DFT results

cerium copper phosphide (CeCu2P2) in #164, temperature: 600 | scattering in proportion to the density of states in r²SCAN with spin-orbit coupling | thermoelectric power of the undoped compound at 600 K, with relaxation time inversely proportional to the density of states: 262 uV/K